DFT results

According to r²SCAN, B₁₅GaSe₁₆ [No. 8] has an electronic dielectric permittivity ε_el (r2SCAN meta-GGA) of 6.81.